Calculations on AgCs2NbS4 in Fddd with r2SCAN yield a D_calc of 3.72 g/cm³, a formation energy ΔE_cp relative to the most competing phases of -46 meV atom⁻¹ and a cohesive energy per atom of 4.04 eV per atom.
With linear response in r²SCAN, we obtain for B2C2Sc in P4/mbm (spin-orbit: if heavy) a λ_e-ph of 0.44.
Calculations on In3O6Sn in R-3 with r2SCAN yield a K_0 of 152 GPa.
With HSE06, we obtain for Cl7KMo2O2 in C2/c a calculated smallest valence-to-conduction band separation at the same k-point of 3.04 eV.
Calculations on B12Cl12Cs2 in R-3 with r2SCAN yield a K_0 of 7 GPa.
With r2SCAN, we obtain for the AgAlSSe(11-1) surface in Cc (terminated by Se over Al, from the bulk band edges) a surface electron affinity χ of 4.11 eV.
With HSE06, we obtain for H3Nb4S6Se2 in P-6m2 a largest unsigned sphere-projected magnetic moment among niobium sites of 0.50 Bohr magnetons.
Calculations on OSbSc2 in Pmmn with r2SCAN yield a K_0 of 104 GPa.
Calculations on Cs2MnO4Si in Cmc21 with r²SCAN+U yield an energy above hull (E_hull) of 0.0 meV atom⁻¹ and a D_calc of 4.46 g/cm³.
Calculations on NSiTa3 in Cmcm with r2SCAN yield a Ta 5d orbital occupancy per atom of 3.9, a centre of gravity of the occupied Ta 5d states with respect to the Fermi energy of -3.44 eV, a Si 3p orbital occupancy per atom of 2.9, a centre of gravity of the occupied Si 3p states with respect to the Fermi energy of -4.47 eV, a N 2p orbital occupancy per atom of 4.1 and a centre of gravity of the occupied N 2p states with respect to the Fermi energy of -6.61 eV.
Calculations on SeSn2Te2 in R-3m with r²SCAN+rVV10 yield a formation enthalpy of -0.30 eV per atom.
Calculations on KPuSe4 in P4/nbm with r²SCAN+rVV10 yield a barycentre of the filled part of the Se 4p band referenced to the valence band edge E_v of -2.90 eV.
With r2SCAN, we obtain for Li15Ta16O48 in R3 a net magnetization of 0.014 T and a spin polarization at the Fermi level of -82 %.
With HSE06 with spin–orbit coupling, we obtain for holes in CdGeTe4Tl2 in I-42m a (PF/τ)_max (300 K) of 3.8 ×10¹⁰ W/(m K² s), a (PF/τ)_max (600 K) of 8.9 ×10¹⁰ W/(m K² s) and a (PF/τ)_max (900 K) of 15 ×10¹⁰ W/(m K² s).
With r2SCAN, we obtain for B4FeYb in Pbam a formation enthalpy of -0.54 eV per atom.
Calculations on Rb2VI4Cl2 in C2/m with r²SCAN+U+rVV10 yield an energy above hull (E_hull) of 82 meV atom⁻¹, a D_calc of 4.21 g/cm³ and a DFT+SOC formation energy of -1.240 eV per atom.
Calculations on Mn6NbTa2V3 in Cmmm (biaxially strained by +1% in the (010) plane) with PET-OMat-S (machine-learned potential) yield an atomic volume of 13.3 Å³/atom.
With r²SCAN+rVV10, we obtain for Li2S2O6·2H2O in Pnma a C11 of 80.3 GPa, a C12 of 12.5 GPa, a C13 of 13.0 GPa, a C22 of 53.7 GPa, a C23 of 24.5 GPa and a C33 of 62.8 GPa.
Calculations on MnTe4Zn3 in P-43m with HSE06 yield a calculated smallest valence-to-conduction band separation at the same k-point of 2.34 eV and a calculated E_g (with SOC) of 2.15 eV.
Calculations on F2K2O5SrTc2 in I4/mmm with HSE06 yield a calculated smallest valence-to-conduction band separation at the same k-point of 2.89 eV, a D_calc of 4.80 g/cm³ and a formation energy ΔE_cp relative to the most competing phases of 35 meV atom⁻¹.
Calculations on Ba3Bi2O9Th in P-3m1 with r2SCAN yield a reflectance at a wavelength of 450 nm of 16 %, a reflectance at a wavelength of 550 nm of 11 %, a reflectance at a wavelength of 633 nm of 8 % and a reflectance at a wavelength of 650 nm of 9 %.
With r2SCAN, we obtain for YCu2As2O4Te2 in C2/m a volume-normalised absorption cross-section of a small spherical particle in water over 400–700 nm of 9.2 μm²/μm³ and a volume-normalised absorption cross-section of a small spherical particle in water over 700–1350 nm of 8.8 μm²/μm³.
With r2SCAN, we obtain for NiRuIr2 in Pmmm a mean Ni Bader volume of 9.8 Å^3, a mean Ru Bader volume of 12.7 Å^3 and a mean Ir Bader volume of 15.1 Å^3.
With r2SCAN, we obtain for GaGdGe2O7 in P21/c a rigidity modulus of 61.1 GPa, a Young's modulus of 160 GPa, a Poisson coefficient of 0.31, a D_calc of 6.02 g/cm³, an inverse volume compressibility of 138 GPa and a universal anisotropic index of 0.75.